Calculated properties

With DFT (LDA), we obtain for tetragonal aluminum orthophosphate (AlPO<sub>4</sub>) (I-4, No. 82) a cell volume V (Z = 2) of 173.1 Å³. With DFT-r2SCAN, we obtain for orthorhombic vanadia (V<sub>2</sub>O<sub>5</sub>) (Pnma, No. 62) a cell volume V of 360.1 Å³, a number of atoms in the cell of 28 and a volume per atom of 12.86 Å³. Calculations on triclinic In<sub>5</sub>BP<sub>2</sub>As<sub>4</sub> (P1, No. 1) with TPSS yield a cell volume V of 314.7 Å³, a number of atoms in the cell of 12 and a volume per atom of 26.22 Å³. Calculations on triclinic VYSe<sub>4</sub> (P-1, No. 2) with r²SCAN+rVV10 yield a cell volume V (Z = 2) of 330.2 Å³. Calculations on cubic CdAu<sub>3</sub> (Pm-3m, No. 221) with PET-MAD-S 1.6 (machine-learned potential) yield a cell volume V of 72.76 Å³ and a number of atoms in the cell of 4. With DFT-r2SCAN, we obtain for monoclinic copper(II) oxide (C2/c, No. 15) a cell volume V (8 atoms) of 86.25 Å³ and a volume per atom of 10.78 Å³. With RPBE, we obtain for bcc elemental antimony a cell volume V of 55.32 Å³ and a number of atoms in the cell of 2. Calculations on orthorhombic GaAlFe<sub>2</sub>Mn<sub>4</sub> (Pmmm, No. 47) with PET-OMat-S (machine-learned potential) yield a cell volume V of 98.48 Å³ and a number of formula units Z of 1. With r²SCAN+rVV10, we obtain for trigonal Al<sub>2</sub>Mg<sub>2</sub>S<sub>5</sub> (P-3m1, No. 164) a cell volume V of 177.8 Å³ and a number of formula units Z of 1. With r²SCAN+rVV10, we obtain for CrVO(PO4) (Imma) a cell volume V of 350.4 Å³, a number of atoms in the cell of 32 and a volume per atom of 10.95 Å³. Calculations on tetragonal SnHgNa<sub>2</sub>Se<sub>4</sub> (I-4, No. 82) with DFT-r2SCAN yield a cell volume V (16 atoms) of 493.8 Å³ and a volume per atom of 30.86 Å³. With r²SCAN+rVV10, we obtain for cubic CuNH<sub>3</sub>Cl (I2<sub>1</sub>3, No. 199) a cell volume V (Z = 8) of 563.5 Å³ and a volume per atom of 11.74 Å³.